## V<sub>2</sub>O<sub>3</sub>(SeO<sub>4</sub>)<sub>2</sub> (space group C2/c, #15), titanium substitutional on vanadium, in equilibrium with the competing phases the host would decompose into
r2SCAN with HSE06 band edges results
remark: further charges may be stable
charge-state +3 formation energy (E<sub>F</sub> at the VB maximum): -2.46 eV
charge-state +2 formation energy (E<sub>F</sub> at the VB maximum): -2.38 eV
charge-state +1 formation energy (E<sub>F</sub> at the VB maximum): -0.53 eV
charge-state 0 formation energy (E<sub>F</sub> at the VB maximum): 1.53 eV
charge-state -1 formation energy (E<sub>F</sub> at the VB maximum): 3.43 eV

## KY<sub>2</sub>OsO<sub>6</sub> (space group P2<sub>1</sub>/c, #14), osmium-189 Mössbauer spectra
r2SCAN results
isomer shift δ at the Os site referred to the iridium-189 source: -0.10 mm/s

## ilmenite-type ZnGeO3 (space group R-3), Al on Ge's site, in the growth that favours it most
r2SCAN with HSE06 band edges results
remark: further charges may be stable
charge-state 0 formation energy (E<sub>F</sub> at the VB maximum): 2.11 eV
charge-state -1 formation energy (E<sub>F</sub> at the VB maximum): 3.13 eV

## BaTb2S4 (space group Pnma), Cl on S's site, site 4c at 0.48 0.25 0.28, in the growth that favours it most
r2SCAN+rVV10 with HSE06 band edges results
charge-state +1 formation energy (E<sub>F</sub> at the VB maximum): -1.99 eV
charge-state 0 formation energy (E<sub>F</sub> at the VB maximum): 0.56 eV

## Y3ZrN4 (space group Cmmm), (010) surface, ending in N over 2 Y
r2SCAN results
E<sub>vac</sub> − E<sub>F</sub>: 1.41 eV

## Ba4AgAuO6 (space group Cmcm), Ag on Ba's site, site 8e at 0.35 0 0
r2SCAN with HSE06 band edges results
ZPL position for hole capture by a center of charge -3: 2.07 eV
Franck–Condon shift for hole capture at charge -3: 0.78 eV
mean phonon energy ħω for hole capture at q = -3: 25 meV
lower-bound estimate of the Huang–Rhys parameter S for hole trapping in charge state -3: 31.3
luminescence band maximum for radiative capture of a hole by the defect with charge -3: 1.28 eV

## C7H5AgN2 (space group P21/c, No. 14)
r2SCAN+rVV10 results
n(H 1s) per atom summed over filled states: 0.7
hydrogen 1s band centre (filled states only, valence band top at zero): -6.49 eV

## MgZn<sub>4</sub>Te<sub>5</sub> (space group P3m1, #156), conduction electrons
r2SCAN+SOC results
thermoelectric power (TEP) at 900 K with doping of 1e+18 per cubic centimetre: -470 μV K⁻¹
thermoelectric power (TEP) at 900 K with doping of 1e+19 per cubic centimetre: -285 μV K⁻¹
thermoelectric power (TEP) at 900 K with doping of 1e+20 per cubic centimetre: -162 μV K⁻¹

## CoPd4Pt5 (space group P4/mmm)
r2SCAN results
Im ε<sub>inter</sub> at ħω = 3 eV: 12
Im ε<sub>inter</sub> at ħω = 5 eV: 4.6

## Hf2ZrS (space group Cmcm)
r2SCAN results
calculated E<sub>gap</sub> with SO coupling: 0.00 eV

## Zr<sub>2</sub>TiAu (space group P4/mmm, #123), neutral titanium vacancy defect, 32-atom supercell, elemental reference states
PBEsol results
defect formation enthalpy ΔH<sub>f</sub>: 2.40 eV

## Ga3BN3As (space group P3m1)
r2SCAN results
frequency of the lowest Γ-point optical mode (negative values denote imaginary frequencies): 50.08 cm⁻¹